Calculations on Ti2VW (space group Fm-3m) with r²SCAN+D3(BJ) yield a net moment of 0.76 μB/atom.
Calculations on LiSiBO4 (space group I-4) with r²SCANh yield a calculated least direct gap of 8.89 eV, a density of 2.79 g/cm³ and an energy above competing phases of -7 meV/atom.
Calculations on the (11$\bar{2}$0) surface plane of hexagonal ThAu$_{2}$Sn (space group No. 194) with r2SCAN yield a work function of 4.10 eV.
With r2SCAN, we obtain for rhombohedral Ti$_{6}$SnN (space group No. 166) a nearest neighbours (Ti–N) of 2.06 Å and a nearest neighbours (Ti–Sn) of 2.85 Å.
With r2SCAN, we obtain for CaZr2N3 (space group C2/m) a least plasma energy over polarisations of 4.65 eV, a ratio of the second-greatest to the greatest of the three principal plasma energies of 0.95, a share of sunlight that a flat surface absorbs of 49 %, a transmittance of daylight through a film 200 nm thick of 26 %, a plasmonic quality −ε1/ε2 at 555 nm of 0.00 and a reflectance at 555 nm of 7 %.
With r2SCAN, we obtain for hexagonal Ti$_{6}$PdAs$_{2}$ (space group No. 189) a resistivity times mean free path along worst axis of 29.8 ×10⁻¹⁶ Ω m².
Calculations on tetragonal Al$_{2}$Ni (space group No. 141) with SG4 yield a calculated band gap of 0.00 eV.
With r2SCAN, we obtain for trigonal AgZnRhF$_{6}$ (space group No. 163) a calculated band gap of 2.22 eV.
Calculations on orthorhombic Sr$_{2}$NiAg (space group No. 38) with r2SCAN yield a width of hyperbolic range of 0.00 eV and a mean interband ε2 from 800 to 2500 nm of 22.
Calculations on rhombohedral Ba$_{10}$N$_{5}$AtBr$_{4}$ (space group No. 166) with r²SCAN+rVV10 yield an energy above hull of 7 meV/atom, a density of 5.56 g/cm³ and a formation energy with spin-orbit coupling of -1.422 eV/atom.
Calculations on the point defect Cl$_{\mathrm{Se}}$ in monoclinic Y$_{4}$CuSeS$_{2}$ (space group No. 10) (1 in every 4 substituted) with r2SCAN yield a lattice constant a of 6.960 Å, a lattice constant b of 3.889 Å, a lattice constant c of 6.951 Å, a mean distance from the doped site to its 6 nearest neighbours of 2.897 Å and a change in volume per atom of -0.499 %.
Calculations on tetragonal RhPt$_{2}$Cu$_{5}$ (space group No. 139) with HSE06 (remark: doubtful: it includes the strain energy of another functional's geometry) yield an energy of formation of -0.08 eV/atom.
Calculations on monoclinic CdBr (space group No. 12) with HSE06 yield a calculated band gap of 2.92 eV.
With r2SCAN, we obtain for Ca2Lu2Sn2O (space group I4/mmm) a reflectance (450 nm) of 44 %, a reflectance (550 nm) of 41 %, a reflectance (633 nm) of 36 % and a reflectance (650 nm) of 36 %.
With r²SCAN+rVV10, we obtain for the (010) surface plane of monoclinic tin selenohypodiphosphate (space group No. 7) a surface ionization energy of 5.73 eV.
With r2SCAN, we obtain for HfZr2Ir2CuAl3 (space group Amm2) a field gradient Vzz (Zr) of 7.95 ×10²¹ V/m² and a field gradient's asymmetry (Zr) of 0.09.
With r²SCAN+DMFT at 600 K with a fixed double counting, we obtain for tetragonal MnFe$_{4}$SiB$_{2}$ (space group No. 140) (double counting: fixed, bands: r2scan, kelvin: 600) a magnetic ions' share of the states at the poorer edge of the gap by DMFT, taken as 0 if there is no gap or a wide band sets it of 0.00 %.
With r2SCAN, we obtain for a dilute In solute in epsilon-Ag3Sn (space group Pmmn) (remark: it replaces Sn) a heat of solution at saturation of -0.03 eV and a change of volume of -2.1 Å³ per solute atom.
With MACE-MPA-0 (machine-learned potential), we obtain for cubic Na$_{2}$LiSb (space group No. 216) a lowest optical phonon at the zone centre (negative if imaginary) of 106.3 cm⁻¹.
With r²SCAN+rVV10, we obtain for orthorhombic Cu$_{3}$TaTe$_{2}$Se$_{2}$ (space group No. 35) a field gradient Vzz (Ta) of 3.58 ×10²¹ V/m², a field gradient's asymmetry (Ta) of 0.52, a quadrupole coupling size (Ta) of 274 MHz, a highest NQR line (Ta) of 57.2 MHz, a field gradient Vzz (Te) of -9.23 ×10²¹ V/m² and a field gradient's asymmetry (Te) of 0.11.
Calculations on PbHgS2 (space group Amm2) with r²SCAN+rVV10 yield a volume of 24.3 Å³/atom.
With r2SCAN, we obtain for TiPd2Cu2 (space group C2/m) a unscreened plasma energy of free electrons of 4.35 eV, a least unscreened plasma energy over polarisations of 3.81 eV, a lowest plasmon of 10.15 eV, a sunlight absorbed by an opaque piece of 42 %, a daylight through a 10 nm film of 17 % and a width of hyperbolic range of 0.00 eV.
Calculations on tetragonal BaSr$_{2}$Cd (space group No. 139) with PET-OMat-S (machine-learned potential) yield a lowest optical phonon at the zone centre (negative if imaginary) of 37.25 cm⁻¹.
Calculations on triclinic Ag$_{5}$Au$_{3}$S$_{4}$ (space group No. 1) with r²SCAN shifted to the HSE06 gap yield a refractive index at 589 nm (at 51° from a) of 3.04, a refractive index at 589 nm (at 22° from b) of 3.13 and a refractive index at 589 nm (at 32° from c) of 3.21.